At the r²SCAN level, SrNi3Sb2As (P42/mmc) shows an E$_{form}$ of -0.39 eV per atom.
Measurements on MgSiO3 (phase not stated) find a formation enthalpy of -1548 kJ/mol, or -3.2098 eV/atom (298 K). According to r²SCAN, magnesium metasilicate (Pna2$_1$) has an E$_{form}$ of -3.06 eV per atom.
At the r²SCAN level, Ca4BiTe2Br (I4/mmm) shows an E$_{form}$ of -1.75 eV per atom.
At the r²SCAN+U+rVV10 level, PbFe$_2$Cl$_8$ (C2/m) shows an E$_{form}$ of -1.08 eV per atom.
At the r²SCAN level, Zr$_3$Ti$_3$NiSb$_2$ (P$\bar{6}$2m) shows an E$_{form}$ of -0.61 eV per atom.
At the r²SCAN level, MgHf$_3$Co$_8$ (P3m1) shows an E$_{form}$ of -0.21 eV per atom.
According to GGA-PBEsol, BaSrMg$_5$Cd$_5$ (Pmmm) has an E$_{form}$ of -0.22 eV per atom.
At the r²SCAN+D4+SOC level, LaAu$_4$ (I4/mmm) (remark: doubtful: it includes the strain energy of another functional's geometry) shows an E$_{form}$ of -0.61 eV per atom.
According to SOGGA, Pt$_2$ZnCu$_5$ (I4/mmm) has an E$_{form}$ of -0.22 eV per atom.
According to r²SCAN, ZrNbMn2 (P4/mmm) has an E$_{form}$ of 0.03 eV per atom.
According to r²SCAN+rVV10, HfTiPtS$_6$ (P3m1) has an E$_{form}$ of -1.32 eV per atom.
According to MACE-MPA-0 (machine-learned potential), Ti$_2$Si$_5$C$_5$Sn$_2$ (R3m) has an E$_{form}$ of 0.32 eV per atom.
At the r²SCAN+rVV10 level, Rb4Ce3PuSe8 (R-3m) shows an E$_{form}$ of -1.97 eV per atom.
According to r²SCAN, Ba$_2$MgZn$_3$Ge$_4$ (P$\bar{4}$m2) has an E$_{form}$ of -0.47 eV per atom.
According to r²SCAN, LuBiS3 (R3c) has an E$_{form}$ of -1.35 eV per atom.
At the r²SCAN+rVV10 level, ZnAlSbTe (Pmm2) shows an E$_{form}$ of -0.34 eV per atom.
According to r²SCAN+rVV10, Sn$_6$TeSe$_3$S$_2$ (C2/m) has an E$_{form}$ of -0.40 eV per atom.
At the GGA-PBEsol level, Mg$_7$S$_5$Se$_2$ (R$\bar{3}$m) shows an E$_{form}$ of -1.42 eV per atom.
According to r²SCAN+U, NaYCo$_2$F$_8$ (Cmmm) has an E$_{form}$ of -3.12 eV per atom.
According to r²SCAN, LaCuGa$_2$ (Cmmm) has an E$_{form}$ of -0.57 eV per atom.
According to r²SCAN, V$_2$Co$_9$Al (P4/mmm) has an E$_{form}$ of -0.07 eV per atom.
According to r²SCAN+rVV10, Rb$_2$NaRhCl$_6$ (P$\bar{3}$m1) has an E$_{form}$ of -1.76 eV per atom.
According to MS0, AuNbS3 (P21/m) (remark: doubtful: it includes the strain energy of another functional's geometry) has an E$_{form}$ of -0.60 eV per atom.
At the r²SCAN level, Pu$_2$Rh$_3$P (R$\bar{3}$m) shows an E$_{form}$ of -0.90 eV per atom.